With r2SCAN, we obtain for a (010) slab of monoclinic La3SnO3 [C2/m] (La3SnO3 termination above La3SnO3) a half the trace of the surface stress tensor (tensile positive) of -0.3 N/m.
Calculations on a (10-10) slab of hexagonal Zr3RhPd2Al3 [P-62m] (Zr termination above Pd) with r2SCAN yield a half the trace of the surface stress tensor (tensile positive) of 1.1 N/m.
Calculations on a (001) slab of monoclinic Ba2PtZn2 [C2/m] (Ba termination above Zn) with r2SCAN yield a half the trace of the surface stress tensor (tensile positive) of -0.1 N/m.
With r2SCAN+rVV10, we obtain for a (001) slab of orthorhombic (H3O)CdCl3 [Pnma] (H termination above O) a half the trace of the surface stress tensor (tensile positive) of 0.1 N/m.
Calculations on the (100) surface of KTb2CuS4 [Cmcm] (ending in KTb2CuS4 over KTb2CuS4) with r2SCAN (remark: 4f levels left out) yield a half the trace of the surface stress tensor (tensile positive) of 0.3 N/m.
Calculations on a (10-11) slab of rhombohedral Ni6ZnAl8 [R-3] (half a layer of Zn termination above Ni) with r2SCAN yield a half the trace of the surface stress tensor (tensile positive) of 0.7 N/m.
With r2SCAN, we obtain for a (100) slab of orthorhombic ScPd2Sn2 [Pmmn] (ScPd2Sn2 termination above ScPd2Sn2) a half the trace of the surface stress tensor (tensile positive) of 1.9 N/m.